Computed values

- Al2(HPO3)3·4H2O [P21, No. 4]: r2SCAN band-gap shift per unit pressure 134 meV/GPa, calculated dE_g/d ln V -4.08 eV, calculated hydrostatic deformation potential of the lowest direct gap (dE/d ln V) -4.21 eV, bulk modulus under hydrostatic loading 30.5 GPa
- RhCsH4 [C2/c, No. 15]: r²SCAN shifted to the HSE06 gap n(589 nm) for E ⊥ bc 1.87, n_b(589 nm) 1.88, refractive index along the c axis at 589 nm 2.97
- Cs4H2ClBr [P2/m, No. 10], pressurized to 6 GPa: WC volume 28 Å3/atom
- FeSc3Y [Pm-3m, No. 221]: r2SCAN L* value 77, redness (a*) 2, CIELAB yellow-blue coordinate b* -8, C* (CIELAB color) 9
- PbLiRbO2 [C2/m, No. 12]: r²SCAN+rVV10 conduction-band density-of-states effective mass 1.2 mₑ, effective density of states in the conduction band at 300 K 3.2e+19 per cm³, energy of the next conduction band above the lowest one 0.25 eV, hole eff. mass 2.1 mₑ, density-of-states mass m_d* for holes 4.8 mₑ, effective DOS N_v (T = 300 K) 2.6e+20 per cm³
- Ga2SrSb2O7 [R32, No. 155]: r2SCAN energy offset between the first and second valence bands 0.29 eV
- RhMgSr [Pnma, No. 62]: r2SCAN hyperbolic bandwidth 0.00 eV, average interband contribution to Im(ε) in the 800–2500 nm range 31
- PtLa2CaO6 [P21/c, No. 14], at T = 300 K: r2SCAN lattice thermal conductivity κ_L 3.4 W/(m·K), lattice contribution to thermal conductivity in the isotopically pure limit 3.4 W/(m·K), κ_L at 100 nm grain size 2.4 W/(m·K), lattice thermal diffusivity (D_lat) 1.4 mm²/s, volumetric specific heat at constant volume 2.44 MJ/(m³ K), heat-capacity-weighted anharmonic linewidth-to-frequency ratio in percent 2.7
- NbBi4O8Br [Pbcn, No. 60]: HSE06 calculated lowest direct bandgap 2.85 eV, calculated band-gap energy (incl. SOC) 2.53 eV, calculated min. direct gap (incl. SOC) 2.64 eV
- SnICl [Pnma, No. 62]: r²SCAN+rVV10 rms displacement u_rms of Cl along [100] at T = 298 K 0.134 angstrom, rms vibrational amplitude of Cl in the b direction at 298 K 0.147 angstrom, rms displacement of Cl along c at 298 K 0.146 angstrom
- amorphous Ge40As10Te43S7: r²SCAN+rVV10 (remark: a learned potential made the glass; its conductivities tend to be high) minimum thermal conductivity κ_min at 300 K from the Cahill model 0.31 W/(m·K), κ_min (Cahill-Pohl, high-T limit) 0.31 W/(m·K), longitudinal wave velocity 2.56 km/s, v_T 1.43 km/s
- ScMgIn [P63/mmc]: r²SCAN with the coupling to phonons Sommerfeld coefficient γ (r2SCAN, SOC-corrected where applicable) 1.43 mJ/(mol K²)
- C4H11ClSi [Pna21, No. 33]: r²SCAN+rVV10 formation energy -0.2 eV atom⁻¹
- V3CSe3 [P21/m, No. 11]: r2SCAN calculated band gap E_g 0.0 eV
- HoAl3Cl12 [P3112]: r²SCAN+rVV10 formation energy -2.0 eV atom⁻¹
- La5Pt3Cu2Al15 [I4mm]: r2SCAN La 5d electron count per atom (filled states) 2.3, occupied La 5d band center relative to the Fermi level -2.12 eV, La 4f electron count per atom (filled states) 0.1, occupied La 4f band center relative to the Fermi level -1.64 eV, Pt 5d electron count per atom (filled states) 9.0, occupied Pt 5d band center relative to the Fermi level -3.83 eV
- NbFe4Ir [F-43m]: r2SCAN bulk modulus B 202 GPa
- Au2PtMg3 [P4/mmm, No. 123]: PBEsol with spin–orbit coupling energy of the highest-frequency phonon mode 38 meV
- Y2Ti2O5Te2 [I4/mmm], (001) surface, ending in Te over Y: r²SCAN+rVV10 E_vac − E_F 5.7 eV
- SrCaCuGe2Si [Fmmm]: r2SCAN bulk modulus B 64 GPa
- La2SiO5 [C2/c], O vacancy, site 4e at 0 0.25 0.25: r²SCAN with HSE06 band edges (remark: further charges may be stable) unpaired-spin count for q = +2 0.00, unpaired-spin count for q = +1 1, unpaired-spin count for q = 0 0.00
- Ir2SrP2 [P3221, No. 154], at T = 300 K: r2SCAN lattice thermal conductivity along the a axis 5.4 W/(m·K), b-axis lattice thermal conductivity 5.4 W/(m·K), lattice thermal conductivity along [001] 9.4 W/(m·K)
- P-WCu2S4, at T = 300 K: r²SCAN+rVV10 upper cut-off frequency enclosing 50% of the integrated spectral thermal conductivity κ(ω) 44 cm⁻¹, upper cut-off frequency enclosing 90% of the integrated spectral thermal conductivity κ(ω) 108 cm⁻¹
- Ga3AsTe2Se [Cm, No. 8]: r²SCAN with spin–orbit coupling (remark: The undoped crystal's own electrons and holes change the coefficient by 10 μV/K or more up to 10¹⁸ per cm³ at 900 K, and the second set's often at heavier doping and lower temperature too. Those values hang on the gap, and on giving electrons and holes the same relaxation time. r2SCAN usually makes a gap too narrow. HSE06 gives these bands a gap of 1.31 eV) Seebeck coefficient S (undoped, DOS scattering, 600 K) -685 μV K⁻¹, Seebeck coefficient S (undoped, DOS scattering, 900 K) -459 μV K⁻¹